Simulation summary

## Sc8PTe3Se3 (R-3m)
r²SCAN results
interband part of Im ε(ω) at a photon energy of 3 eV: 6.2
interband part of Im ε(ω) at a photon energy of 5 eV: 6.9

## Ti2MoAu2 (Cmmm)
r²SCAN results
interband part of Im ε(ω) at a photon energy of 3 eV: 19
interband part of Im ε(ω) at a photon energy of 5 eV: 9.6

## Ca3Au3Sn2 (Cmcm, no. 63)
r²SCAN results
interband part of Im ε(ω) at a photon energy of 0.5 eV: 63
interband part of Im ε(ω) at a photon energy of 0.75 eV: 41
interband part of Im ε(ω) at a photon energy of 1 eV: 24
interband part of Im ε(ω) at a photon energy of 1.25 eV: 19
interband part of Im ε(ω) at a photon energy of 1.5 eV: 21
interband part of Im ε(ω) at a photon energy of 2 eV: 16

## Pd2PtAg (R-3m, no. 166)
r²SCAN results
interband part of Im ε(ω) at a photon energy of 3 eV: 11
interband part of Im ε(ω) at a photon energy of 5 eV: 4.5

## MgHfTa (Cmme, no. 67)
r²SCAN results
interband part of Im ε(ω) at a photon energy of 3 eV: 13
interband part of Im ε(ω) at a photon energy of 5 eV: 8.2

## Sr2CaPt4Ge3 (P-4m2, no. 115)
r²SCAN results
interband part of Im ε(ω) at a photon energy of 3 eV: 9.5
interband part of Im ε(ω) at a photon energy of 5 eV: 6.3

## HgIn2F2 (I4/mmm, no. 139)
r²SCAN results
interband part of Im ε(ω) at a photon energy of 0.5 eV: 0.01
interband part of Im ε(ω) at a photon energy of 0.75 eV: 0.00
interband part of Im ε(ω) at a photon energy of 1 eV: 0.00
interband part of Im ε(ω) at a photon energy of 1.25 eV: 0.12
interband part of Im ε(ω) at a photon energy of 1.5 eV: 0.32
interband part of Im ε(ω) at a photon energy of 2 eV: 12

## V6CrAl (Pm-3, no. 200)
r²SCAN results
interband part of Im ε(ω) at a photon energy of 3 eV: 21
interband part of Im ε(ω) at a photon energy of 5 eV: 9.7

## Ni2As (Cmc21, no. 36)
r²SCAN results
interband part of Im ε(ω) at a photon energy of 3 eV: 9.8
interband part of Im ε(ω) at a photon energy of 5 eV: 8.9

## Ag6Zn5Ga (Cmmm)
r²SCAN results
interband part of Im ε(ω) at a photon energy of 0.5 eV: 61
interband part of Im ε(ω) at a photon energy of 0.75 eV: 15
interband part of Im ε(ω) at a photon energy of 1 eV: 7.9
interband part of Im ε(ω) at a photon energy of 1.25 eV: 6.6
interband part of Im ε(ω) at a photon energy of 1.5 eV: 6.6
interband part of Im ε(ω) at a photon energy of 2 eV: 13

## La2MgIr4Sn3 (P-4m2, no. 115)
r²SCAN results
interband part of Im ε(ω) at a photon energy of 0.5 eV: 39
interband part of Im ε(ω) at a photon energy of 0.75 eV: 33
interband part of Im ε(ω) at a photon energy of 1 eV: 28
interband part of Im ε(ω) at a photon energy of 1.25 eV: 21
interband part of Im ε(ω) at a photon energy of 1.5 eV: 19
interband part of Im ε(ω) at a photon energy of 2 eV: 20

## Ca2MgCu3Ga4 (P-4m2)
r²SCAN results
interband part of Im ε(ω) at a photon energy of 0.5 eV: 76
interband part of Im ε(ω) at a photon energy of 0.75 eV: 37
interband part of Im ε(ω) at a photon energy of 1 eV: 25
interband part of Im ε(ω) at a photon energy of 1.25 eV: 18
interband part of Im ε(ω) at a photon energy of 1.5 eV: 16
interband part of Im ε(ω) at a photon energy of 2 eV: 11